First-principles data

[the study of a defect in HSE06 (with r2SCAN+rVV10's lattice and size correction)] SbB3O6 [#5], silicon substituting for boron: defect acceptor charge transition level (CTL) relative to EV from the HSE06 hybrid functional = 4.29 eV, distance of the deepest charge transition level from the closer band edge, calculated with HSE06 = 1.01 eV, dopant donor ionisation energy from the conduction-band edge calculated with HSE06 = 1.01 eV